DFT results

At the r2SCAN level, Cu at infinite dilution in cubic CoPt3 in Pm-3m (remark: it replaces Co) shows a heat of solution at saturation of 0.00 eV and a change of volume of -0.7 Å³ per solute atom.
At the r2SCAN level, Mo at infinite dilution in B2 ruthenium aluminide (remark: it replaces Al) shows a heat of solution at saturation of 0.02 eV and a change of volume of 3.3 Å³ per solute atom.
According to r2SCAN, As at infinite dilution in Ti2AlC MAX phase in P6_3/mmc (remark: it replaces Al) has a heat of solution at saturation of 0.40 eV and a change of volume of -4.3 Å³ per solute atom.
At the r2SCAN level, Te at infinite dilution in hexagonal Zr3Ti2Ga3 in P6_3/mcm (remark: it replaces Ga) shows a heat of solution at saturation of -0.41 eV and a change of volume of 4.7 Å³ per solute atom.
According to r2SCAN, Ge at infinite dilution in hexagonal YbAuIn in P-62m (remark: it replaces Au) has a heat of solution at saturation of -0.04 eV and a change of volume of -1.1 Å³ per solute atom.
According to r2SCAN, a dilute Y solute in Rh4Si5 in P21/m (remark: it replaces Rh) has a heat of solution at saturation of 2.75 eV and a change of volume of 13.7 Å³ per solute atom.
According to r2SCAN, a dilute Sb solute in ZrPdCuSi2 in I-4m2 (remark: it replaces Si) has a heat of solution at saturation of 1.36 eV and a change of volume of 11.8 Å³ per solute atom.
At the r2SCAN level, As at infinite dilution in 3R-calcium disilicide in R-3m (remark: it replaces Si) shows a heat of solution at saturation of 1.32 eV, a change of volume of -0.6 Å³ per solute atom and a strongest binding with a neighbouring vacancy of 1.14 eV.
At the r2SCAN level, a dilute P solute in TiSi in Cmcm (remark: it replaces Si) shows a heat of solution at saturation of 0.60 eV and a change of volume of -2.4 Å³ per solute atom.
At the r2SCAN level, a dilute Ba solute in Pt5InP in P4/mmm (remark: it replaces In) shows a heat of solution at saturation of 3.20 eV and a change of volume of 14.0 Å³ per solute atom.
At the r2SCAN level, Ni at infinite dilution in tetragonal platinum manganese in P4/mmm (remark: it replaces Pt) shows a heat of solution at saturation of -0.15 eV and a change of volume of -4.6 Å³ per solute atom.
At the r2SCAN level, Bi at infinite dilution in orthorhombic dimolybdenum carbide (remark: it replaces Mo) shows a heat of solution at saturation of 5.33 eV and a change of volume of 9.5 Å³ per solute atom.
At the r2SCAN level, Al at infinite dilution in cubic Zr3Zn3N in Fd-3m (remark: it replaces Zn) shows a heat of solution at saturation of -0.08 eV and a change of volume of 1.8 Å³ per solute atom.
At the r2SCAN level, a dilute B solute on Ge's site in SrRh2Ge2 in I4/mmm shows a heat of solution at saturation of 0.40 eV and a change of volume of -4.5 Å³ per solute atom.